Crystal, Symmetry, Theory, Remark, Spin-spiral twist rate q [° per nm], Real-space periodicity of the spiral magnetic order [Å], Angular deviation δθ from collinearity for the nearest twisted spin pair in the magnetic spiral [deg]
trigonal AlCu2FeO4, #164, r²SCAN+U, with a gain too small to trust, 284, 13, 83